formula & space group & functional & result \\
\hline
NbAsPCl13 & Cmc21 & HSE06 & computed minimum direct band gap 3.35 eV; computed electronic band gap E$_g$ with SOC included 3.32 eV \\
LaSbO2Se & Cmcm & HSE06 & computed minimum direct band gap 3.35 eV; computed electronic band gap E$_g$ with SOC included 3.06 eV; computed lowest direct energy gap with spin–orbit effects 3.26 eV \\
K$_2$Na$_3$TlBr$_6$ & No. 12 & HSE06 & computed minimum direct band gap 4.61 eV; computed electronic band gap E$_g$ with SOC included 4.10 eV; computed lowest direct energy gap with spin–orbit effects 4.27 eV \\
CaV$_3$O(PO$_4$)$_3$ & No. 4 & HSE06 & computed minimum direct band gap 2.37 eV \\